First-principles data

GFN1-xTB (tight binding) gives B20 cobalt monosilicide in P2<sub>1</sub>3, no. 198 a lowest optical phonon at the zone centre (negative if imaginary) of 167.2 cm⁻¹.
r2SCAN+U predicts that Fr3MoF8 in I-42m has an energy above hull of 0.0 meV/atom, a density of 6.28 g/cm³ and a formation energy with spin-orbit coupling of -2.883 eV/atom.
r²SCAN gives ordered EuCd<sub>0.5</sub>Zn<sub>0.5</sub>Ge in P3m1, no. 156 a volume of 23.6 Å³ per atom.
r2SCAN+rVV10 shifted to the HSE06 gap predicts that BaYCuTe<sub>3</sub> in P2<sub>1</sub>/m, no. 11 has a refractive index at long wavelengths of 2.75, an electronic permittivity of 7.55, a refractive index at 589 nm of 3.14, a birefringence at long wavelengths of 0.126, a birefringence at 589 nm of 0.278 and an onset of direct absorption at 1 per μm of 1.96 eV.
r²SCAN predicts that ZrTi<sub>2</sub>H<sub>4</sub> in I4<sub>1</sub>/a, no. 88 has a density of 4.90 g/cm³, an energy above competing phases of 37 meV/atom, a cohesive energy of 3.98 eV/atom and a states at Fermi level of 0.32 per eV per atom.
HSE06, of the electrons alone, at long wavelengths predicts that Sr6Nb2O11 in P1 has a birefringence of 0.020 and a refractive index of 1.888.
r2SCAN+rVV10 predicts that a Pbcn W<sub>2</sub>C (101)/P4<sub>2</sub>/nmc ZrO<sub>2</sub> (101) junction (remark: this method failed a lab check: work of separation) has a work of separation of 2.00 J/m².
r2SCAN shifted to the HSE06 gap gives Ca7Mg2N6 in C2/m a theoretical onset above band gap of 0.19 eV, an onset of direct absorption at 10 per μm of 3.09 eV, a direct absorption at 589 nm of 0.00 per μm and an efficiency of an ideal solar cell 0.5 μm thick by direct absorption of 15.4 %.
r2SCAN+rVV10 predicts that Ga5As3Te3 in Pmm2 has a bulk modulus of 52 GPa.
derived from AMSET without the carriers' screening of phonons (r2SCAN's bands fitted to HSE06's, with spin-orbit coupling), and from the phonons' Boltzmann equation (r2SCAN) predicts that alpha-RuP4 in P21/c (temperature: 300) has a peak figure of merit with holes at 600 K for the lattice scaled from 300 K of 0.36.
r²SCAN predicts that NaPO<sub>3</sub> (sodium metaphosphate) in P-1, no. 2 has a rms displacement at 298 K (O, a) of 0.112 Å, a rms displacement at 298 K (O, b) of 0.116 Å and a rms displacement at 298 K (O, c) of 0.117 Å.
r²SCAN gives Sr3CdB8S16 in P222 an energy of formation of -0.94 eV per atom.
PET-OMat-S (machine-learned potential) gives a strontium dopant on a rubidium site (site 1 of 2) in Rb<sub>2</sub>InBiBr<sub>6</sub> in R3, no. 146 (1/6 substitution) a substitution energy of -0.76 eV.
r²SCAN gives CGe<sub>2</sub>Si<sub>5</sub> in I-42m, no. 121 (remark: without LO-TO splitting) a top optical phonon of 668 cm⁻¹.
PBEsol predicts that BaHfNb<sub>2</sub>O<sub>8</sub> in P-3m1, no. 164 has an elastic constant C33 of 95.63 GPa, an elastic constant C44 of 17.59 GPa, a Poisson's ratio (Hill average) of 0.347, a longitudinal speed of sound in a polycrystal of 4.440 km/s, a transverse speed of sound in a polycrystal of 2.150 km/s and an elastic Debye temperature of 275.9 K.
r²SCAN predicts that Ca2Pt3CuSb4 in P-4m2 has an absorption of a small sphere in water (400 to 700 nm) of 20 μm²/μm³ and an absorption of a small sphere in water (700 to 1350 nm) of 7.7 μm²/μm³.
r2SCAN+U gives a neutral tellurium-site vacancy in LaCrTeO<sub>6</sub> in P-31c, no. 163 (at the Te-rich extreme) a defect formation energy of 7.20 eV.
r²SCAN predicts that Ba<sub>3</sub>InRhO<sub>6</sub> in R-3c, no. 167 (at T = 300 K) has a frequency below which heat is carried in 100 nm grains (50%) of 78 cm-1 and a frequency below which heat is carried in 100 nm grains (90%) of 197 cm-1.
r²SCAN gives YAu<sub>5</sub> in Cm, no. 8 a field gradient Vzz (Y) of 0.18 ×10²¹ V/m² and a field gradient's asymmetry (Y) of 0.38.
r2SCAN+rVV10 gives InSbS<sub>3</sub> in Pnma, no. 62 (remark: without LO-TO splitting) a top optical phonon of 323 cm⁻¹.
r2SCAN+rVV10 gives a BaPdSb<sub>2</sub>(001) slab in Cmcm, no. 63 (outermost layer BaPdSb<sub>2</sub>, subsurface BaPdSb<sub>2</sub>) a tensile surface stress averaged over directions of 0.8 N/m.
r²SCAN predicts that Y12Cu5Al in Immm has an absorption of a small sphere in water (400 to 700 nm) of 24 μm²/μm³ and an absorption of a small sphere in water (700 to 1350 nm) of 5.4 μm²/μm³.
r²SCAN predicts that Ba4Ag2O in I4/mmm has an interband ε2 (0.5 eV) of 29, an interband ε2 (0.75 eV) of 36, an interband ε2 (1 eV) of 22, an interband ε2 (1.25 eV) of 8.9, an interband ε2 (1.5 eV) of 5.9 and an interband ε2 (2 eV) of 4.6.
r²SCAN gives double perovskite Ba<sub>2</sub>TmRuO<sub>6</sub> an electron density of states mass of 1.5 m_e, an effective density of conduction states at 300 K of 4.6e+19 per cm³, a distance to the next conduction band of its spin of 0.52 eV, a hole mass of 2.6 m_e, a hole density of states mass of 3.3 m_e and an effective density of valence states at 300 K of 1.5e+20 per cm³.